First-principles data

Q: What does MACE-MPA-0 (machine-learned potential) give for monoclinic Sr2IrZn (Cm)?
A: The unit cell volume is 262.9 Å³ and the number of formula units Z is 2.

Q: What does DFT-PBEsol give for rock-salt VO (Fm-3m)?
A: The unit cell volume (Z = 4) is 70.91 Å³.

Task: estimate the DFT-PBE result for orthorhombic MgZn2O3 (Pmm2).
Answer: unit cell volume (Z = 2) 147.2 Å³

Task: estimate the MACE-MPA-0+D3(BJ) (machine-learned potential) result for tetragonal ZnSnO2 (P4mm).
Answer: unit cell volume 66.01 Å³ and number of atoms in the cell 4